Computed values

Ni2Si (Pnma), dilute Rh solute | DFT (r2SCAN) (remark: it replaces Ni) | heat of solution at saturation 0.21 eV | change of volume 4.2 Å³ per solute atom
β-zirconium monosilicide, dilute Sb impurity | DFT (r2SCAN) (remark: it replaces Si) | heat of solution at saturation 1.41 eV | change of volume 10.3 Å³ per solute atom